Calculated properties

When GaAl2Se3 (space group C2/c) is calculated with r2SCAN+D4, the total magnetic moment per formula unit is 0.00 μB.
When hexagonal Mo3Rh2Co (space group #187) is calculated with SCAN (remark: another spin order may be lower), the total magnetic moment per formula unit is 1.02 μB.
When orthorhombic NiTa4Se3 (space group #26) is calculated with r2SCAN+rVV10, the total magnetic moment per formula unit is 0.00 μB.
When Nb2VFe (space group P4/mmm) is calculated with DFT-r2SCAN, the total magnetic moment per formula unit is 0.00 μB.
We ran DFT-r2SCAN on monoclinic MnTiVO4 (space group #8) (remark: another spin order may be lower) and found that its total magnetic moment per formula unit is 2.66 μB.
We ran DFT-r2SCAN on orthorhombic Re2FeSi (space group #44) (remark: the magnetic order is undecided) and found that its total magnetic moment per formula unit is 1.9 μB.
When orthorhombic PdNbO4 (space group #52) is calculated with DFT-r2SCAN, the total magnetic moment per formula unit is 0.00 μB.
We ran r2SCANh on orthorhombic LuBiS3 (space group #62) and found that its total magnetic moment per formula unit is 0.00 μB.
We ran DFT-r2SCAN on KNbCl3 (space group P63/mmc) and found that its total magnetic moment per formula unit is 0.00 μB.
We ran r2SCAN+rVV10 on Sc3Cr2O3Cl9 (space group P-3) (remark: the magnetic order is undecided) and found that its total magnetic moment per formula unit is 6.00 μB.
When orthorhombic CrSeBr (space group #59) is calculated with DFT-r2SCAN (remark: the magnetic order is undecided), the total magnetic moment per formula unit is 3.0 μB.
We ran DFT-r2SCAN on monoclinic ScTe3 (space group #11) and found that its total magnetic moment per formula unit is 0.00 μB.
When tetragonal Cu2Co8In5Ga (space group #139) is calculated with mBEEF (remark: another spin order may be lower), the total magnetic moment per formula unit is 10.63 μB.
We ran DFT-PBEsol on hexagonal Co3Cu (space group #187) (remark: another spin order may be lower) and found that its total magnetic moment per formula unit is 4.65 μB.
When L10 NiFe is calculated with DFT-PBEsol, the total magnetic moment per formula unit is 3.22 μB.
When Rb3PuF6 (space group P21/c) is calculated with DFT-r2SCAN, the total magnetic moment per formula unit is 5.0 μB.